TaFe3 (P6_3/mmc) by r²SCAN → calculated density 11.10 g cm⁻³, formation energy ΔEcp relative to the most competing phases 214 meV/atom, cohesive energy 5.34 eV/atom, total density of states (TDOS) at EF 0.67 per eV per atom
NaSiAsO5 (C2/c) by r²SCAN → calculated density 4.18 g cm⁻³, formation energy ΔEcp relative to the most competing phases 53 meV/atom, cohesive energy 4.95 eV/atom
RbKSi2H6 (R-3m) by GGA-PBE → calculated density 1.53 g cm⁻³, formation energy ΔEcp relative to the most competing phases 17 meV/atom, cohesive energy 2.56 eV/atom
Pt4Cu3Al (Im-3m) by r²SCAN → calculated density 15.31 g cm⁻³, cohesive energy 5.20 eV/atom, total density of states (TDOS) at EF 0.20 per eV per atom
Zr2CoRu5B2 (P4/mbm) by r²SCAN → calculated density 9.68 g cm⁻³, cohesive energy 6.53 eV/atom, total density of states (TDOS) at EF 0.41 per eV per atom
ferric hydroxide (R3c) by r²SCAN+U → calculated density 3.22 g cm⁻³; vs experiment: Fe(OH)3 (monoclinic, P21/c): density 3120 kg/m³
Rb2NaLiTe2 (P-4m2) by r²SCAN → calculated density 3.58 g cm⁻³, formation energy ΔEcp relative to the most competing phases 17 meV/atom, cohesive energy 2.67 eV/atom
CuGa2Te3I (Cm) by r²SCAN+rVV10 → calculated density 5.59 g cm⁻³, formation energy ΔEcp relative to the most competing phases 23 meV/atom, cohesive energy 3.11 eV/atom
NpGa2Ge (P4/mmm) by r²SCAN → calculated density 9.62 g cm⁻³, formation energy ΔEcp relative to the most competing phases 24 meV/atom, cohesive energy 3.91 eV/atom, total density of states (TDOS) at EF 0.51 per eV per atom
LuMnPO (P4/nmm) by r²SCAN → calculated density 7.44 g cm⁻³, formation energy ΔEcp relative to the most competing phases -4 meV/atom, cohesive energy 5.59 eV/atom
Mg3In2As4 (P-42m) by rev-vdW-DF2 → calculated density 4.22 g cm⁻³, total density of states (TDOS) at EF 0.043 per eV per atom
perovskite NaOsO3, no spin by r²SCAN → calculated density 8.08 g cm⁻³, cohesive energy 4.93 eV/atom, total density of states (TDOS) at EF 0.61 per eV per atom
CaCdCl2F2 (P4mm) by r²SCAN → calculated density 4.36 g cm⁻³, formation energy ΔEcp relative to the most competing phases 126 meV/atom, cohesive energy 3.94 eV/atom
ordered Hf0.5Zr0.5C (P-6m2) by r²SCAN → calculated density 8.094 g cm⁻³, mean nearest-neighbour (NN) spacing 2.229 Å, a-axis lattice constant 3.861 Å, lattice constant c 4.669 Å, mean distance d_avg of the 4 nearest atoms from the Zr site 2.255 Å
Rb2LiPO4 (Cmc2_1) by r²SCAN → calculated density 3.64 g cm⁻³, formation energy ΔEcp relative to the most competing phases -21 meV/atom, cohesive energy 4.68 eV/atom
molybdenum triiodide (P-62m) by r²SCAN+rVV10 → calculated density 5.50 g cm⁻³, cohesive energy 2.96 eV/atom
VMo2Re (F-43m) by r²SCAN → calculated density 12.08 g cm⁻³, formation energy ΔEcp relative to the most competing phases 34 meV/atom, cohesive energy 6.05 eV/atom, total density of states (TDOS) at EF 0.49 per eV per atom
Ni3Pb2S2 (R-3m) by r²SCAN+rVV10 → calculated density 8.92 g cm⁻³, formation energy ΔEcp relative to the most competing phases -3 meV/atom, cohesive energy 4.26 eV/atom, total density of states (TDOS) at EF 0.48 per eV per atom; vs experiment: density 8.867 g/cm³ (shandite, β, 298 K, X-ray density)
Sr2CoO3Cl (P4/nmm) by GGA-PBE → calculated density 4.68 g cm⁻³, formation energy ΔEcp relative to the most competing phases 26 meV/atom, cohesive energy 4.83 eV/atom, total density of states (TDOS) at EF 0.30 per eV per atom
zircon-type scandium phosphate (I4_1/amd) by r²SCAN → calculated density 3.69 g cm⁻³, formation energy ΔEcp relative to the most competing phases -154 meV/atom, cohesive energy 6.29 eV/atom; vs experiment: density 3.7 g/cm³ (tetragonal)
BaNbF6 (P-1) by r²SCAN → calculated density 4.85 g cm⁻³, formation energy ΔEcp relative to the most competing phases 33 meV/atom, cohesive energy 5.39 eV/atom
YRe3B4 (P6_3/m) by GGA-PBE → calculated density 12.66 g cm⁻³, formation energy ΔEcp relative to the most competing phases 124 meV/atom, cohesive energy 6.92 eV/atom, total density of states (TDOS) at EF 0.25 per eV per atom
Eu2PI (R-3m) by r²SCAN → calculated density 6.01 g cm⁻³, formation energy ΔEcp relative to the most competing phases -68 meV/atom, cohesive energy 3.91 eV/atom, total density of states (TDOS) at EF 0.37 per eV per atom
BaNiFeF7 (Imma) by GGA-PBE → calculated density 3.93 g cm⁻³, cohesive energy 4.53 eV/atom
BaPdF4 (I4/mcm) by r²SCAN → calculated density 5.11 g cm⁻³, formation energy ΔEcp relative to the most competing phases -9 meV/atom, cohesive energy 4.43 eV/atom; vs experiment: density 5.17 g/cm³ (KBrF4 type, pycnometry)
RbSbO2 (C2/c) by r²SCAN → calculated density 4.71 g cm⁻³, formation energy ΔEcp relative to the most competing phases -37 meV/atom, cohesive energy 3.88 eV/atom
K2CuBe3P3 (P6_3mc) by r²SCAN+rVV10 → calculated density 2.68 g cm⁻³, formation energy ΔEcp relative to the most competing phases 57 meV/atom, cohesive energy 3.57 eV/atom
defect chalcopyrite magnesium gallium selenide by GGA-PBE → calculated density 4.30 g cm⁻³, formation energy ΔEcp relative to the most competing phases -14 meV/atom, cohesive energy 3.26 eV/atom
Gd3AgGa5 (R32) by r²SCAN → calculated density 8.06 g cm⁻³, formation energy ΔEcp relative to the most competing phases 26 meV/atom, cohesive energy 3.88 eV/atom, total density of states (TDOS) at EF 0.42 per eV per atom
Sr2MgBi2 (Cmc2_1) by r²SCAN+rVV10 → calculated density 5.82 g cm⁻³, formation energy ΔEcp relative to the most competing phases -34 meV/atom, cohesive energy 3.13 eV/atom
FeSiF6 (P-1) by r²SCAN+U → calculated density 3.59 g cm⁻³, formation energy ΔEcp relative to the most competing phases -34 meV/atom
potassium gallium hydride (Cmcm) by r²SCAN → calculated density 1.80 g cm⁻³, formation energy ΔEcp relative to the most competing phases 21 meV/atom, cohesive energy 2.41 eV/atom